Calculated properties

r²SCAN+rVV10 run on monoclinic K3ScPu2S6 in C2/m finished: average Bader charge of K = 0.80 e, average Bader charge of Sc = 1.89 e, average Bader charge of Pu = 1.82 e, average Bader charge of S = -1.32 e
r²SCAN+rVV10 run on orthorhombic BaSm2Te4 in Pnma finished: average Bader charge of Ba = 1.42 e, average Bader charge of Sm = 1.77 e, average Bader charge of Te = -1.24 e
r²SCAN run on Cr3AsN in I4/mcm finished: average Bader charge of Cr = 0.93 e, average Bader charge of As = -1.13 e, average Bader charge of N = -1.67 e
r²SCAN+rVV10 run on orthorhombic Sr2GeSe2S2 in Ama2 finished: average Bader charge of Sr = 1.55 e, average Bader charge of Ge = 1.21 e, average Bader charge of Se = -1.01 e, average Bader charge of S = -1.14 e